{"compound": "α-Al2O3", "space_group": "R-3c", "system": "interstitial H next to interstitial H", "method": "HSE06", "remark": "a lower state of H_i–H_i(+3) may be missing", "association energy (isolated defects minus complex) for (Hᵢ–Hᵢ)³⁺ formed from Hᵢ⁺ + Hᵢ⁺ + h⁺ [eV]": 0.51}
{"compound": "Ir₅Hf₂Si₃", "space_group": "Cmc2₁", "method": "r2SCAN", "Hf 5d electron count per atom (filled states)": 3.1, "occupied Hf 5d band centre relative to E_F [eV]": -3.64, "Ir 5d electron count per atom (filled states)": 8.0, "occupied Ir 5d band centre relative to E_F [eV]": -3.90, "Si 3p electron count per atom (filled states)": 2.8, "occupied Si 3p band centre relative to E_F [eV]": -5.31}